DFT results

Within r2SCAN+rVV10, harmonic, at constant volume, CaY6Te8 in Fm-3m is found to have a harmonic vibrational heat capacity at 298 K calculated with r2SCAN of 363 J/(mol K). ZrGeO4 in I41/a was studied in r2SCAN, harmonic, at constant volume, where its harmonic vibrational heat capacity at 298 K calculated with r2SCAN equals 106.8 J/(mol K). Ba3Ta2O7 in I4/mmm, no. 139 was studied in r2SCAN, harmonic, at constant volume, where its harmonic vibrational heat capacity at 298 K calculated with r2SCAN equals 250 J/(mol K). Sb3TeSe3 in I-43m, no. 217 was studied in r2SCAN+rVV10, harmonic, at constant volume, where its harmonic vibrational heat capacity at 298 K calculated with r2SCAN equals 170.8 J/(mol K). Within r2SCAN, harmonic, at constant volume, Hf6CoSb2 in P-62m (element: Co) is found to have a harmonic vibrational heat capacity at 298 K calculated with r2SCAN of 216.9 J/(mol K). Ca2HfTiO6 in P21/c, no. 14 was studied in r2SCAN, harmonic, at constant volume, where its harmonic vibrational heat capacity at 298 K calculated with r2SCAN equals 197 J/(mol K). Within r2SCAN, harmonic, at constant volume, Ba2Sr4Y3W6N18 in Immm, no. 71 is found to have a harmonic vibrational heat capacity at 298 K calculated with r2SCAN of 650 J/(mol K). KMn4O8 in Cm, no. 8 (element: K) was studied in r2SCAN, harmonic, at constant volume, where its harmonic vibrational heat capacity at 298 K calculated with r2SCAN equals 235 J/(mol K). Sc4TiN5 in C2/m, no. 12 was studied in r2SCAN, harmonic, at constant volume, where its harmonic vibrational heat capacity at 298 K calculated with r2SCAN equals 185 J/(mol K). ScAl3N4 in Cm was studied in r2SCAN, harmonic, at constant volume, where its harmonic vibrational heat capacity at 298 K calculated with r2SCAN equals 128.0 J/(mol K). BaTb2PdO5 in Pnma, no. 62 (element: Ba) was studied in r2SCAN, harmonic, at constant volume, where its harmonic vibrational heat capacity at 298 K calculated with r2SCAN equals 187.2 J/(mol K). Ba2As7Br in P21/m, no. 11 was studied in r2SCAN, harmonic, at constant volume, where its harmonic vibrational heat capacity at 298 K calculated with r2SCAN equals 239 J/(mol K). Within r2SCAN, harmonic, at constant volume, CdAu2SnS4 in P2/c is found to have a harmonic vibrational heat capacity at 298 K calculated with r2SCAN of 183.2 J/(mol K). SrO2 (strontium peroxide) in P1, no. 1 was studied in r2SCAN, harmonic, at constant volume, where its harmonic vibrational heat capacity at 298 K calculated with r2SCAN equals 62.1 J/(mol K). In experiments on SrO2 (I4/mmm), the heat capacity is 69 J/(mol K) (298 K). SrCu9Au4 in I4/mcm, no. 140 was studied in r2SCAN, harmonic, at constant volume, where its harmonic vibrational heat capacity at 298 K calculated with r2SCAN equals 336 J/(mol K). Within r2SCAN, harmonic, at constant volume, Hf8C2O in C2/m, no. 12 is found to have a harmonic vibrational heat capacity at 298 K calculated with r2SCAN of 239 J/(mol K).